## SrLa2RhO6 in P21/c, (001) surface, ending in O over O and SrRh, from the bulk band edges
r²SCAN results
surface IP: 3.59 eV